First-principles data

At the rev-vdW-DF2 level, LiHf₃S₆ (space group P-3m1, no. 164) shows a conventional cell volume (Z = 1) of 200.1 Å³.